## LiCeNi4 (F-43m)
r2SCAN results
Ce 5d partial density of states at the Fermi level per eV per Ce atom: 0.77
Ce 4f partial density of states at the Fermi level per eV per Ce atom: 1.36
Ni 3d partial density of states at the Fermi level per eV per Ni atom: 0.97

## Ni₃Ag₄Sb₂O₁₀ (C2/m), evaluated at temperature T = 300 K
r²SCAN+U results
frequency at which the normalised accumulated lattice thermal conductivity for 100 nm crystallites reaches 50%: 101 cm-1
frequency at which the normalised accumulated lattice thermal conductivity for 100 nm crystallites reaches 90%: 224 cm-1

## Os(101̄1)/Cu₂ZnGeSe₄(103) interface
r²SCAN+rVV10 with HSE06 band edges results
remark: this method failed a lab check: a barrier's change between two metals on one substrate
Schottky barrier height for electrons: -0.0458 eV
Schottky barrier height for holes: 0.841 eV

## Ga₇PdY₂ (P4mm)
r2SCAN results
unscreened free-electron (Drude) plasma energy: 3.40 eV
minimum principal-axis bare plasma energy ħω_p,min: 2.08 eV
lowest plasmon energy: 14.01 eV
plasmonic figure of merit −ε′/ε″ at 633 nm: 0.16
solar absorptivity of the opaque material: 35 %
visible light transmission (VLT) through a 10 nm film: 15 %

## Fr2NaCoH6 (P-3m1)
r2SCAN results
NN Co–H separation: 1.57 Å
NN Na–H separation: 2.24 Å
NN Fr–H separation: 3.12 Å

## β-cobalt tetraborate
r²SCAN+U results
NN B–O separation: 1.43 Å
NN Co–O separation: 2.04 Å

## amorphous In81Zr12Ga7 oxide
r²SCAN+rVV10 results
remark: a learned potential made the glass
material density: 6.567 g/cm^3
Young's modulus E: 102.801 GPa
average coordination number of the cations: 5.578
average bond distance: 2.134 Å
formation energy: -2.042 eV atom⁻¹

## SnBaGe₃O₉ (P6̄c2)
r²SCAN shifted to the HSE06 gap results
n(0): 1.70
high-frequency dielectric constant ε∞: 2.90
n at 589 nm: 1.72
double refraction at long wavelengths: 0.004
birefringence at a wavelength of 589 nm: 0.004
Abbe value: 49

## WTl₃Br₈ (Cmc2₁)
r²SCAN+U+rVV10 results
W-site Vzz: -27.4 ×10²¹ V/m²
asymmetry parameter of the electric field gradient at W: 0.10

## RhCr (P4/mmm), (110) surface plane, 5.5 Å thick
r²SCAN+rVV10 results
remark: doubtful: it includes the strain energy of another functional's geometry
surface formation energy: 2.1 J/m2

## Co₇Fe₂Y₃ (R3̄m)
r2SCAN results
volume: 15 Å³/atom

## film of TaO₂(100) on LaOCl(001)
r²SCAN+rVV10 results
shortest interatomic distance across the interface: 2.46 Å
interfacial dipole: 0.51 eV

## RuBi₆O₁₂ (P1̄)
r2SCAN results
max. atomic moment: 1.06 μB
magnetization: 0.00 T
abs((N_↑ − N_↓)/(N_↑ + N_↓)) at EF: 0.00 %
energy gain of the FM state over the most stable alternative spin configuration: -5 meV per magnetic atom

## Sn₄AuCo (P4/mmm)
r2SCAN results
asymmetry parameter of the electric field gradient at Co: 0.00
Sn-site Vzz: -11.0 ×10²¹ V/m²
asymmetry parameter of the electric field gradient at Sn: 0.84

## Y₃LuO₆ (C2), Ni at the Lu position (NiLu), 2a position (0, 0, 0), optimal growth conditions for forming this defect
r²SCAN with HSE06 band edges results
remark: further charges may be stable
energy of defect formation with the Fermi level at the gap centre: 1.29 eV

## Ta₃Bi₇O₁₈ (P1)
r2SCAN results
formation energy relative to the convex hull: 3 meV atom⁻¹
atomisation energy per atom: 5.27 eV atom⁻¹
D_calc: 9.28 g/cm^3
energy of formation including the spin-orbit interaction: -1.904 eV atom⁻¹
lab value: Ta3Bi7O18 (phase not stated): density = 9.395 g/cm³ (from XRD lattice parameters)

## MoV₂S₆ (C2/m)
r²SCAN+rVV10 results
intraband plasma frequency: 1.14 eV
rms Fermi velocity ⟨v_F²⟩^(1/2): 1.81 ×10⁵ m/s
ρ·λ: 76.6 ×10⁻¹⁶ Ω m²
smallest principal plasma frequency: 0.57 eV
ωp,max: 1.64 eV
ρ × λ (best axis): 40.1 ×10⁻¹⁶ Ω m²

## SnPd₆Ti₅ (Immm)
r2SCAN results
Sn-site Vzz: 9.70 ×10²¹ V/m²
asymmetry parameter of the electric field gradient at Sn: 0.21

## Sb₂O₉S₂ (P4₁2₁2)
r2SCAN results
Sb-site Vzz: -48.7 ×10²¹ V/m²
asymmetry parameter of the electric field gradient at Sb: 0.09
magnitude of the Sb quadrupole coupling constant: 639 MHz
frequency of the uppermost Sb NQR line: 191 MHz
S-site Vzz: 2.36 ×10²¹ V/m²
asymmetry parameter of the electric field gradient at S: 0.59

## Al₂Fe₂Si₃ (Pc)
r2SCAN results
formation energy per atom: -0.1 eV atom⁻¹

## ZnCaO₂ (Pna2₁)
r2SCAN results
high-frequency dielectric constant ε∞: 3.54
phonon contribution to the static permittivity: 5.28
refractive index n: 1.88
birefringence: 0.031
reflectance in the transparent region below the gap: 0.094
electronic polarizability: 6.19 Å³ per formula unit

## HgMg3S4 (P-4m2)
PET-OMAD-S (machine-learned potential) results
GH: 16.66 GPa
Young's modulus (Voigt–Reuss–Hill average): 45.51 GPa
C11: 84.61 GPa
C12: 36.57 GPa
C13: 50.35 GPa
C33: 65.38 GPa

## FeB-type zirconium monosilicide
r2SCAN results
mean coefficient of linear thermal expansion at 100 K: 3.5 ppm/K
mean coefficient of linear thermal expansion at 200 K: 6.4 ppm/K
mean coefficient of linear thermal expansion at 300 K: 7.5 ppm/K
mean coefficient of linear thermal expansion at 400 K: 7.9 ppm/K
mean coefficient of linear thermal expansion at 500 K: 8.2 ppm/K
mean coefficient of linear thermal expansion at 700 K: 8.4 ppm/K
lab value: ZrSi (phase not stated): linear thermal expansion coefficient = 8.3 10⁻⁶/K

## CsK₂YbP₂O₈ (P3̄m1)
r2SCAN results
B/G ratio: 1.74
longitudinal wave speed cL: 5.04 km s⁻¹
vt: 2.87 km s⁻¹
Debye-averaged speed of sound: 3.19 km s⁻¹
Debye characteristic temperature: 381 K
lower limit of lattice thermal conductivity: 0.96 W m-1 K-1